First-principles data

In2S3 (Cmc21) / r²SCAN+rVV10 / volume of the unit cell 476.2 Å³ / number of atoms in the cell 20 / volume per atom 23.81 Å³
Hg3WN4 (I-42m) / PBEsol / unit cell volume 251.2 Å³ / number of atoms in the cell 16 / volume per atom 15.70 Å³
YB6 (Pm-3m) / PBEsol / unit cell volume 67.78 Å³ / number of atoms in the cell 7 / volume per atom 9.683 Å³
K3AlF6 (I4/mmm) / vdW-DF-cx / cell volume V (Z = 2) 335.1 Å³
CHNCl4 (P-1) / r²SCAN+D4 / cell volume (14 atoms) 282.5 Å³
Ge-III / HSE06 / volume of the unit cell (12 atoms) 248.2 Å³ / volume per atom 20.68 Å³
WSTe (R3m) / r²SCAN+rVV10+SOC / unit cell volume (hexagonal axes, Z = 6) 391.2 Å³
CrPb (P63/mmc) / MACE-MPA-0 (machine-learned potential) (remark: not the ground state; doubtful: it relaxed to a cell whose proportions differ from the given one's by over 8%) / unit cell volume (4 atoms) 96.39 Å³